{"formula": "wurtzite-stannite Cu₂S₄SiZn", "xc": "r2SCAN", "maximum electromechanical coupling coefficient k_t² [%]": 0.3, "maximum longitudinal piezoelectric strain coefficient [pC/N]": 1.8, "maximum longitudinal piezoelectric constant e33 [C/m²]": 0.21, "largest transverse piezoelectric stress coefficient e31,f of a film clamped in plane [C/m²]": 0.19, "maximum piezoelectric voltage constant g33 [mV m/N]": 21.8, "(e31,f²/ε)_max [GPa]": 0.4}